Computed values

AgCu2PS4 (I-42m) by N12 → unit cell volume (16 atoms) 289.1 Å³
FeCo3Pt2 (P2/m) by EAM (force field) → unit-cell volume (Z = 1) 72.80 Å³, volume per atom 12.13 Å³